chalcopyrite-type ZnGeP2 | r2SCAN meta-GGA | sum of the 0 K compliance matrix elements S11 and S12: 7.19 1/TPa | elastic compliance constant s13 at T = 0 K: -3.13 1/TPa | elastic compliance constant s33 at T = 0 K: 10.2 1/TPa
CuRbO (I4/mmm, #139) | r2SCAN meta-GGA | sum of the 0 K compliance matrix elements S11 and S12: 15.4 1/TPa | elastic compliance constant s13 at T = 0 K: -4.46 1/TPa | elastic compliance constant s33 at T = 0 K: 20.3 1/TPa
BiGa4As3 (Amm2, #38) | r2SCAN+rVV10 | elastic compliance constant s11 at T = 0 K: 9.88 1/TPa | elastic compliance constant s22 at T = 0 K: 9.83 1/TPa | elastic compliance constant s33 at T = 0 K: 13.9 1/TPa | elastic compliance constant s12 at T = 0 K: -0.25 1/TPa | elastic compliance constant s13 at T = 0 K: -4.29 1/TPa | elastic compliance constant s23 at T = 0 K: -4.33 1/TPa
fersmite (Nb2CaO6) | r2SCAN meta-GGA | elastic compliance constant s11 at T = 0 K: 7.10 1/TPa | elastic compliance constant s22 at T = 0 K: 11.0 1/TPa | elastic compliance constant s33 at T = 0 K: 6.10 1/TPa | elastic compliance constant s12 at T = 0 K: -2.36 1/TPa | elastic compliance constant s13 at T = 0 K: -2.68 1/TPa | elastic compliance constant s23 at T = 0 K: -1.91 1/TPa
YOF (Pnma) | r2SCAN meta-GGA | elastic compliance constant s11 at T = 0 K: 5.76 1/TPa | elastic compliance constant s22 at T = 0 K: 6.83 1/TPa | elastic compliance constant s33 at T = 0 K: 8.33 1/TPa | elastic compliance constant s12 at T = 0 K: -0.97 1/TPa | elastic compliance constant s13 at T = 0 K: -2.10 1/TPa | elastic compliance constant s23 at T = 0 K: -3.44 1/TPa